First-principles data

compound & space group & theory & formation energy [eV per atom] \\
\hline
rhombohedral SrC2O2N2 (strontium cyanate) & R3c, rhombohedral & r2SCAN meta-GGA & -1.37 \\